Mg2ZrPd2 (Cmmm)
functional: r2SCAN
DOS at EF: 0.68 per eV per atom